compound	space group	method	remark	result
Co3Ir5	C2/c	r²SCAN	-	ρ 17.97 g/cc; cohesive energy Ec 6.18 eV per atom; total density of states (TDOS) at EF 0.89 per eV per atom
Co0.88B0.12 metallic glass	-	r²SCAN	a learned potential made the glass	mass density 8.59 g/cc